DFT-PBE run on AgCuF8 (C2/m) finished: total spin moment = 0.00 μB per formula unit
DFT-PBE run on CoFeP (Pnma, #62) finished: total spin moment = 2.03 μB per formula unit
DFT-PBEsol run on Al2Mn2Y (I4/mmm, #139) (remark: not the ground state) finished: total spin moment = 4.69 μB per formula unit
hybrid DFT (HSE06) run on Mn4BrClI10 (Imm2, #44) (remark: another spin order may be lower) finished: total spin moment = 16.0 μB per formula unit
BLYP run on wüstite (iron(II) oxide) (remark: in its own antiferromagnetic order) finished: total spin moment = 0.00 μB per formula unit
SOGGA run on RuCaBa2Se6 (C2/m, #12) finished: total spin moment = 0.18 μB per formula unit
r²SCAN+U run on VCu3O6 (Cmc2_1, #36) finished: total spin moment = 0.00 μB per formula unit
DFT-PBEsol run on CrTaN2 (P3m1, #156) (remark: another spin order may be lower) finished: total spin moment = 1.21 μB per formula unit
optB86b-vdW run on PtRh5Fe2 (I4/mmm, #139) finished: total spin moment = 7.59 μB per formula unit
hybrid DFT (HSE06) run on NiBi2O6 (P4_2/mnm, #136) finished: total spin moment = 0.00 μB per formula unit
DFT-PBEsol run on RuCuCo (P3m1) (remark: other calculations of this phase find no net moment) finished: total spin moment = 1.46 μB per formula unit
DFT-PBE run on W2Ta3Ge3B (P6_3/mcm, #193) finished: total spin moment = 0.00 μB per formula unit
r²SCAN+rVV10 run on TiCr2Te4 (C2/m, #12) finished: total spin moment = 8.00 μB per formula unit
hybrid DFT (HSE06) run on Cs2HfI6 (Fm-3m) finished: total spin moment = 0.00 μB per formula unit
DFT (r2SCAN) run on V6IrSn (Pm-3) finished: total spin moment = 0.00 μB per formula unit
DFT (r2SCAN) run on RhVTi (I4mm, #107) finished: total spin moment = 0.00 μB per formula unit